When SrHgSn [P6_3mc, No. 186] is calculated with G0W0@r2SCAN, the band narrowing at E_F from r2SCAN to G0W0 is -3 %, the G0W0 occupied bandwidth (r2SCAN starting point) is 6.23 eV and the Z(E_F) from r2SCAN-based G0W0 is 0.736.

When TlAtBr2 [R-3m, No. 166] is calculated with r2SCAN shifted to the HSE06 gap + spin-orbit coupling, the long-wavelength limit of the optical refractive index n_∞ is 2.06, the ε_inf is 4.24, the refractive index at 589 nm is 2.24, the Δn (long-wavelength limit) is 0.579, the birefringence at a wavelength of 589 nm is 0.736 and the direct absorption onset at α = 1 μm⁻¹ is 2.45 eV.

When Fe2Cr3O12 [P-1, No. 2] is calculated with r2SCAN+U, the energy above the ground-state hull is 25 meV per atom and the crystal density is 3.28 g/cm3.

When Y2VCu3 [R-3m] is calculated with PET-OMat-S (machine-learned potential), the K_0 is 76 GPa.

We ran HSE on a complex of Zr incorporated on the La sublattice and N incorporated on the O sublattice in hexagonal La2O3 [P-3m1, No. 164] (remark: the host may rearrange around N_O–Zr_La(+5); N_O–Zr_La(+5) may not be converged) and found that its metastable (+5/+4) CTL above the VBM is 1.66 eV and its metastable (+5/+4) CTL below the CBM is 3.65 eV.

When Ca2NiRh4B4 [Fmmm] is calculated with r2SCAN, quasi-harmonic to first order, the direction-averaged linear expansion coefficient α_L(300 K) computed with the r2SCAN functional is 8.4 ppm/K, the average linear thermal expansion coefficient from 300 to 1000 K calculated with r2SCAN is 9.7 ppm/K, the mode-averaged Grüneisen parameter at 300 K calculated with the r²SCAN functional is 1.48 and the (∂P/∂T)_V at 300 K (r2SCAN) is 3.87 MPa/K.

When Ca3Ga2Ge2 [C2/m, No. 12] is calculated with r²SCAN, the real part of the dielectric constant at a wavelength of 633 nm is 4.8 and the imaginary permittivity ε″ at 633 nm is 17.

When ScSe [P6_3/mmc, No. 194] is calculated with r²SCAN, the position of the reflectivity dip is 450 nm and the reflectivity at the bottom of the spectral dip is 11 %.

When KAgReBrCl5 [P1, No. 1] is calculated with r²SCAN (remark: doubtful), the electron band mass is 1.89 m0.

We ran PET-OMat-S (machine-learned potential) on SrZn3 [R-3m, No. 166] and found that its atomic volume is 23.4 Å3/atom.

We ran GGA-PBEsol on Cd2Zn4Se3Te3 [P3m1, No. 156] and found that its softest optical mode frequency at q = 0 (negative if unstable) is 22.80 cm⁻¹, its average κ_L at 300 K is 3.891 W/(m·K), its κ_L (⊥ c, 300 K) is 4.355 W/(m·K) and its isotropic average of the lattice thermal conductivity tensor at 300 K in the absence of isotopic disorder is 3.970 W/(m·K).

We ran GGA-PBEsol on Mg3Hg2Se2Te3 [Imm2, No. 44] and found that its direction-averaged hole mass m_h (harmonic mean) is 0.268 m0, its arithmetic mean of the Voigt and Reuss shear moduli is 12.57 GPa, its VRH Young's modulus is 34.27 GPa, its Poisson's ratio from the Hill-averaged bulk and shear moduli is 0.363 and its longitudinal wave velocity of the polycrystalline aggregate is 3.297 km/s.